DFT results

Formula; Space group; Functional; Incompressibility [GPa]
Sc4RhPdGa2; R-3m; r²SCAN; 109